Calculated properties

Calculations on LaTaO$_{4}$ (lanthanum orthotantalate) (C2/c) with DFT-r2SCAN yield a ΔE$_{hull}$ of 0.0 meV/atom, an atomization energy per atom of 7.39 eV/atom, a D$_{calc}$ of 7.69 g/cm3 and a ΔH$_{f}$ (incl. SOC) of -3.515 eV/atom. With r2SCAN+rVV10, we obtain for PdLiRbCl$_{6}$ (P312) a ΔE$_{hull}$ of 77 meV/atom, an atomization energy per atom of 2.97 eV/atom and a D$_{calc}$ of 2.76 g/cm3. With r2SCAN+rVV10, we obtain for Tl$_{2}$MgPo$_{2}$ (Ibam) a ΔE$_{hull}$ of 18 meV/atom, an atomization energy per atom of 2.70 eV/atom, a D$_{calc}$ of 7.86 g/cm3 and a ΔH$_{f}$ (incl. SOC) of -0.310 eV/atom. Calculations on VZnF$_{5}$ (C2/c) with r2SCAN+U yield a ΔE$_{hull}$ of 35 meV/atom and a D$_{calc}$ of 4.02 g/cm3.